Calculated properties

LiBF₄ [Pnma] by r2SCAN meta-GGA => total magnetic moment 0.00 μB per formula unit